| Formula | Space group | Theory | Result |
|---|---|---|---|
| GaIn2Co2 | Immm | r2SCAN + SOC | orbital magnetic moment of cobalt with spins along c 0.074 Bohr magnetons; orbital moment of Co for a-axis magnetisation 0.078 Bohr magnetons |
| VLaO3 | Imma | r2SCAN + SOC | orbital moment of V for a-axis magnetisation -0.031 Bohr magnetons; orbital magnetic moment of vanadium with spins along c -0.029 Bohr magnetons |
| CoMn4Hf5 | P4/mmm | r2SCAN + SOC | orbital magnetic moment of cobalt with spins along c 0.055 Bohr magnetons; orbital moment of Co for a-axis magnetisation 0.046 Bohr magnetons |
| CrNi2Pt | P4/mmm | r2SCAN + SOC | orbital magnetic moment of chromium with spins along c 0.054 Bohr magnetons; orbital magnetic moment of nickel with spins along c 0.019 Bohr magnetons; orbital magnetic moment of platinum with spins along c 0.072 Bohr magnetons; orbital moment of Pt for a-axis magnetisation 0.068 Bohr magnetons |
| CrLa2SbO7 | Imma | r2SCAN + SOC | orbital moment of Cr for a-axis magnetisation -0.032 Bohr magnetons; orbital magnetic moment of chromium with spins along c -0.030 Bohr magnetons |
| ScFeIr | Imma | r2SCAN + SOC | orbital moment of Fe for a-axis magnetisation 0.088 Bohr magnetons; orbital magnetic moment of iron with spins along c 0.074 Bohr magnetons |